Calculated properties

trigonal Al4Ga2P3As3 [P3m1] / GGA-PBEsol / volume 21.5 Å³/atom
monoclinic SrTiP2O8 [C2/m] / r²SCAN / bulk modulus 76 GPa